Cu2SiSe3 (space group Cmc21), (100) surface, ending in CuSe over SiSe; DFT (r2SCAN); tensile surface stress τ averaged over in-plane directions: -0.1 N/m
LaCuGe2 (space group Cmcm), (131) surface, ending in Cu over Ge; DFT (r2SCAN); tensile surface stress τ averaged over in-plane directions: 1.6 N/m
YPd2B2C (space group I4/mmm), (112) surface, ending in B over YPd2C; DFT (r2SCAN); tensile surface stress τ averaged over in-plane directions: 1.4 N/m
HoMo6Se8 (space group R-3), (11-20) surface, ending in Se over Se and Mo; DFT (r2SCAN); tensile surface stress τ averaged over in-plane directions: 1.2 N/m